Crystal, Symmetry, Method, Result
ordered Mn3Al0.5Ga0.5N, "Fm-3m, cubic", rMS-RPBEl, cell volume V (40 atoms) 485.2 Å³
Fe2La2Si2C, "C2/m, monoclinic", DFT (PBEsol), conventional cell volume (14 atoms) 239.2 Å³
alpha-EuB3O6, -, DFT (r2SCAN), volume of the unit cell 401.2 Å³; number of atoms in the cell 40
Na9RhSi6O18, Pc, r2SCAN+rVV10, volume of the unit cell (68 atoms) 771.8 Å³